When CuNi₄S₈ in F4̄3m is calculated with DFT (r2SCAN), the absorptive part of the interband relative permittivity at 0.5 eV is 6.0, the absorptive part of the interband relative permittivity at 0.75 eV is 12, the absorptive part of the interband relative permittivity at 1 eV is 23, the absorptive part of the interband relative permittivity at 1.25 eV is 26, the absorptive part of the interband relative permittivity at 1.5 eV is 26 and the absorptive part of the interband relative permittivity at 2 eV is 17. We ran DFT (r2SCAN) on Mg3Ni2Sn2 in R-3m and found that its absorptive part of the interband relative permittivity at 0.5 eV is 47, its absorptive part of the interband relative permittivity at 0.75 eV is 16, its absorptive part of the interband relative permittivity at 1 eV is 9.1, its absorptive part of the interband relative permittivity at 1.25 eV is 13, its absorptive part of the interband relative permittivity at 1.5 eV is 22 and its absorptive part of the interband relative permittivity at 2 eV is 20.